Computed values

PrAsO4 [I41/amd]
functional: r2SCAN
volume per atom: 15 Å^3/atom

monoclinic Mn6Fe3Co2Ni [Cm], biaxial ε∥ = +1.5%, (001) plane
functional: HSE06
volume per atom: 10 Å^3/atom

cubic BaSrZnWO6 [F-43m]
functional: r²SCAN0+SOC
volume per atom: 13 Å^3/atom

monoclinic In2NpBr4Cl2 [C2/m]
functional: r²SCAN+U
volume per atom: 35 Å^3/atom

tetragonal PdN2F14 [I4/m], biaxial ε∥ = +3%, (001) plane
functional: rev-vdW-DF2
volume per atom: 13 Å^3/atom

monoclinic Ba2Fe3CuGa10 [Cm]
functional: HSE06
remark: doubtful
volume per atom: 20 Å^3/atom

AsNO [P-4]
functional: PBEsol
volume per atom: 15 Å^3/atom

monoclinic CaPt2In2 [P21/m]
functional: r2SCAN
volume per atom: 22 Å^3/atom

rhombohedral Mg2PbN [R-3m]
functional: r2SCAN
volume per atom: 18 Å^3/atom

Ni2PdZn3 [P4/mmm]
functional: PBEsol
volume per atom: 12 Å^3/atom

monoclinic Cu2Pd3O8 [C2/m]
functional: r2SCAN
volume per atom: 11 Å^3/atom

monoclinic Hg5S2SeTe2 [C2/m]
functional: HSE06
volume per atom: 25 Å^3/atom